compound	symmetry	system	method	remark	calculated largest spacing between adjacent energy levels near the Fermi level [eV]
CuWO3F2	P21/m	Ag atom occupying a Cu lattice site (Ag_Cu), on 1 of 4 sublattice sites	DSH	doubtful	4.128